Computed values

r²SCAN+rVV10 gives tetragonal CdZnTe2(100) [zincblende (110)] on top of orthorhombic BaZnOS(110) a W_sep of 0.64 J/m^2, a closest atomic contact across the interface of 1.94 Å and an interface dipole potential of 0.43 eV.
r²SCAN+rVV10 gives Fm-3m VN(100) on I4/mcm Ta2B(001) a W_sep of 4.17 J/m^2, a closest atomic contact across the interface of 2.10 Å and a contact potential difference of -1.23 eV.
r²SCAN+rVV10 gives Fm-3m CoSi2(111) on P63/mmc CuS(0001) a W_sep of 2.06 J/m^2, a closest atomic contact across the interface of 2.47 Å and a contact potential difference of 1.46 eV.
r²SCAN+rVV10 gives trigonal La2O2S(0001) on top of tetragonal LuPO4(100) a W_sep of 1.06 J/m^2, a closest atomic contact across the interface of 2.11 Å and an interface dipole potential of -1.25 eV.
r²SCAN+rVV10 gives cubic Cs2TeBr6(100) on top of orthorhombic SrBi2Ta2O9(100) a W_sep of 0.30 J/m^2, a closest atomic contact across the interface of 2.83 Å and an interface dipole potential of -1.71 eV.
r²SCAN+rVV10 predicts that tetragonal CrO2(101) on top of rutile-type RuO2(101) has a W_sep of 3.46 J/m^2, a closest atomic contact across the interface of 1.93 Å and a contact potential difference of 0.479 eV.
r²SCAN+rVV10 predicts that P-4m2 AlGaAs2(112) [zincblende (110)] on I23 Bi12GeO20(110) has a W_sep of 0.766 J/m^2, a closest atomic contact across the interface of 1.74 Å and an interface dipole potential of 0.811 eV.
r²SCAN+rVV10 predicts that Fm-3m Ag(111) on P-3m1 SnS2(0001) (remark: this method failed a lab check: work of separation) has a W_sep of 0.788 J/m^2.
r²SCAN+rVV10 predicts that MgCu2-type YNi2(111) on top of tetragonal CdZnTe2(100) [zincblende (110)] (remark: this method failed a lab check: work of separation) has a W_sep of 2.09 J/m^2.
r²SCAN+rVV10 predicts that Fm-3m PbS(100) on P21/c XeF3(11-1) has a W_sep of 1.36 J/m^2, a closest atomic contact across the interface of 2.23 Å and an interface dipole potential of -1.06 eV.
r²SCAN+rVV10 predicts that P63/mmc Ti2AlN(0001) on Pnma Co2Si(100) has a W_sep of 5.47 J/m^2, a closest atomic contact across the interface of 2.15 Å and a contact potential difference of 0.82 eV.
r²SCAN+rVV10 gives Fm-3m VN(100) on I4/mcm V5Si3(100) a W_sep of 3.55 J/m^2, a closest atomic contact across the interface of 1.94 Å and a contact potential difference of -0.11 eV.
r²SCAN+rVV10 predicts that P-3m1 SrZn2As2(0001) on P-3m1 MgI2(0001) has a W_sep of 0.303 J/m^2, a closest atomic contact across the interface of 3.16 Å and an interface dipole potential of 1.05 eV.
r²SCAN+rVV10 gives Pnnm FeP2(010) on Fm-3m Cs2TeCl6(111) a W_sep of 0.235 J/m^2, a closest atomic contact across the interface of 3.47 Å and an interface dipole potential of 0.313 eV.
r²SCAN+rVV10 gives Pm-3m SrTl(100) on Fm-3m LaSb(100) a W_sep of 0.989 J/m^2, a closest atomic contact across the interface of 2.92 Å and a contact potential difference of 0.0434 eV.
r²SCAN+rVV10 gives cubic TaIr3(100) on top of B3 BeTe(100), fit 2 (remark: this method failed a lab check: work of separation) a W_sep of 3.11 J/m^2.
r²SCAN+rVV10 predicts that orthorhombic ScGe2(021) on top of orthorhombic ZrGe2(021) has a W_sep of 2.76 J/m^2, a closest atomic contact across the interface of 2.55 Å and a contact potential difference of -0.122 eV.
r²SCAN+rVV10 predicts that orthorhombic CsCuO(100) on top of rhombohedral Ga2O3(01-12) has a W_sep of 0.885 J/m^2, a closest atomic contact across the interface of 1.90 Å and an interface dipole potential of -1.94 eV.
r²SCAN+rVV10 gives the Ag(111)/MoSi2(101) interface a W_sep of 2.39 J/m^2, a W_adh (upper limit 2 × metal surface energy) of 2.39 J/m^2, an equilibrium contact angle of 22 degrees and an interfacial distance of 2.08 Å.
r²SCAN+rVV10 predicts that hexagonal C(0001) on top of orthorhombic FeP2(010) (remark: this method failed a lab check: work of separation) has a W_sep of 0.35 J/m^2.
r²SCAN+rVV10 gives tetragonal Sn(110) on top of zinc-blende BN(110) (remark: this method failed a lab check: work of separation) a W_sep of 0.410 J/m^2.
r²SCAN+rVV10 gives cubic K2Se(111) on top of rhombohedral Al2O3(0001) a W_sep of 1.15 J/m^2, a closest atomic contact across the interface of 2.46 Å and an interface dipole potential of -2.08 eV.
r²SCAN+rVV10 gives cubic BP(111)B on top of hexagonal Al5C3N(0001) a W_sep of 1.95 J/m^2, a closest atomic contact across the interface of 1.64 Å and an interface dipole potential of 2.81 eV.
r²SCAN+rVV10 gives the Pd(111)/corundum-type Al2O3(01−12) interface (remark: this method failed a lab check: a work of adhesion's change between two substrates) a W_sep of 1.38 J/m^2, a W_adh (upper limit 2 × metal surface energy) of 1.38 J/m^2 and an equilibrium contact angle of 106 degrees. As measured, Pd on Al2O3 (α) has a work of adhesion of 1.52 J/m² ((0001) face, liquid metal, in vacuum, sessile drop contact angle).